Calculated properties

Within r²SCAN, MgGe₂O₅ (space group C2/c, no. 15) is found to have an energy above hull of 90 meV/atom, a cohesive energy of 5.02 eV/atom and a density of 4.90 g/cm³.
K₃Sm₂HoO₆ (space group C2/m, no. 12) was studied in r²SCAN (remark: 4f levels left out), where its energy above hull equals 3 meV/atom and its density equals 5.65 g/cm³.
RbLiBe2Br6 (space group R-3) was studied in r2SCAN+rVV10, where its energy above hull equals 72 meV/atom, its cohesive energy equals 3.30 eV/atom and its density equals 3.21 g/cm³.
Within r2SCAN+U, SnVO(PO₄) (space group P1̄, no. 2) is found to have an energy above hull of 0.0 meV/atom, a density of 4.60 g/cm³ and a formation energy with spin-orbit coupling of -2.299 eV/atom.